Computed values

At the PBEsol on HSE06 bands level, positive charge carriers (holes) in rhombohedral GaS [R-3m] shows a conductivity effective mass along a at 300 K of 2.4 m0 and a conductivity effective mass along the c axis at 300 K of 0.21 m0.
At the PBEsol on HSE06 bands level, electrons in beta-GaSe [P63/mmc] (remark: Along at least one direction, the mobility isn't converged; The power factor isn't converged with the carriers' mesh of wavevectors) shows a conductivity effective mass along a at 300 K of 0.28 m0 and a conductivity effective mass along the c axis at 300 K of 0.41 m0.
According to PBEsol on HSE06 bands, positive charge carriers (holes) in 2H delafossite AlCuO2 has a conductivity effective mass along a at 300 K of 2.2 m0 and a conductivity effective mass along the c axis at 300 K of 12 m0.
According to PBEsol on HSE06 bands+SOC, holes in wurtzite CdSe [P63mc] has a conductivity effective mass along a at 300 K of 0.89 m0 and a conductivity effective mass along the c axis at 300 K of 1.1 m0.